Simulation summary

With r2SCAN, we obtain for Rb4PdPtH4 (Cmmm) a mean atomic volume of 23.4 Å^3/atom.
Calculations on TiMoReS6 (Cm) with rev-vdW-DF2 yield a mean atomic volume of 17.9 Å^3/atom.
With r2SCAN, we obtain for Cr₂CN (P6₃/mmc, No. 194) a mean atomic volume of 8.8 Å^3/atom.
Calculations on Tl₃Y₂NpS₆ (C2/m, No. 12) with r2SCAN+rVV10 yield a mean atomic volume of 26.2 Å^3/atom.